DFT results

Calculations on Ho₂SiO₄S (#57) with DFT (r2SCAN) yield a maximum polar-mode LO frequency ωLO of 1022 cm-1.
With DFT (r2SCAN), we obtain for calcium gallium oxide (Ca₂Ga₂O₅) (#46) a maximum polar-mode LO frequency ωLO of 757 cm-1.
Calculations on β-ZnB₄O₇ with DFT (r2SCAN) yield a maximum polar-mode LO frequency ωLO of 1355 cm-1.
With r2SCAN and r2SCAN+rVV10, we obtain for magnesium mercury sulfide (MgHg₂S₃) (#44) a maximum polar-mode LO frequency ωLO of 376 cm-1.
Calculations on lithium aluminum selenide (LiAlSe₂) (#33) with DFT (r2SCAN) yield a maximum polar-mode LO frequency ωLO of 421 cm-1.
With r2SCAN+U and HSE06, we obtain for strontium tin vanadium oxide (Sr₂SnVO₆) (#14) a maximum polar-mode LO frequency ωLO of 782 cm-1.
Calculations on cadmium chloride (CdCl₂) (#166) with r2SCAN and r2SCAN+rVV10 yield a maximum polar-mode LO frequency ωLO of 239 cm-1.
With r2SCAN and r2SCAN+rVV10, we obtain for magnesium cadmium telluride (MgCdTe₂) (#38) a maximum polar-mode LO frequency ωLO of 278 cm-1.